DFT results

Formula & Symmetry & Method & Result \\
\hline
rhombohedral chromium(III) chloride & R-3 & r²SCAN+rVV10 & unit cell volume (hexagonal axes, Z = 6) 525.8 Å³ \\
In2AlGaO6 & R3 & PET-OMat-S (machine-learned potential) & unit cell volume (hexagonal axes) 331.1 Å³; number of formula units Z 3; volume per atom 11.04 Å³ \\
orthorhombic Y2TiO5 & Pnma & r²SCAN & unit cell volume 428.8 Å³; number of atoms in the cell 32 \\
monoclinic hafnia & - & PET-OMat-S (machine-learned potential) & unit cell volume 140.1 Å³; number of formula units Z 4 \\